{"compound": "Se8 Ti3 Zr1", "system": "2D form", "method": "HISS", "EA [eV]": 5.20}
{"compound": "tetragonal Al2 Cu2 Hf2 Ir1 Pt1", "space_group": "No. 115", "method": "LDA", "remark": "doubtful: it includes the strain energy of another functional's geometry", "E_form [eV atom⁻¹]": -0.72}
{"compound": "tetragonal Pt1 Rh1", "space_group": "No. 123", "method": "r2SCAN", "compression modulus [GPa]": 279}
{"compound": "orthorhombic Ca1 Pd1 Si2", "space_group": "No. 63", "method": "r2SCAN", "plasma energy [eV]": 5.09, "RMS Fermi velocity [×10⁵ m/s]": 7.60, "λ × ρ0 [×10⁻¹⁶ Ω m²]": 14.8, "ħω_p,min [eV]": 3.84, "maximum Drude plasma frequency [eV]": 5.86, "ρ0λ along the best axis [×10⁻¹⁶ Ω m²]": 10.9}
{"compound": "KSnFI2", "space_group": "P21/m", "method": "DD-RSH-CAM", "calculated energy band gap [eV]": 3.83}
{"compound": "Mo2N(101)/MgBr2(0001) interface", "method": "r2SCAN+rVV10", "closest atomic contact across the interface [Å]": 2.97, "dipole-induced potential shift at the interface [eV]": 0.46}
{"compound": "LaAuSi", "space_group": "I-4m2", "method": "vdW-DF2", "E_form [eV atom⁻¹]": -0.74}
{"compound": "a-Ti–Nb–O (19.1 at.% Ti, 12.2 at.% Nb and 68.7 at.% O)", "method": "r2SCAN+rVV10", "remark": "a learned potential made the glass", "minimum thermal conductivity κ_min at 300 K from the Cahill model [W/mK]": 1.0, "Cahill minimum lattice thermal conductivity κ_min at high temperature [W/mK]": 1.2, "longitudinal sound velocity vl [km s⁻¹]": 5.48, "shear wave speed [km s⁻¹]": 2.97}